Ac$_{3}$NpO$_{7}$ in Cmcm | r2SCAN+U | electrons per atom (filled shells, Ac 6d) 1.0 | band centre from the valence band top (filled shells, Ac 6d) -3.03 eV | electrons per atom (filled shells, Ac 5f) 0.4 | band centre from the valence band top (filled shells, Ac 5f) -2.34 eV | electrons per atom (filled shells, Np 6d) 1.5 | band centre from the valence band top (filled shells, Np 6d) -3.92 eV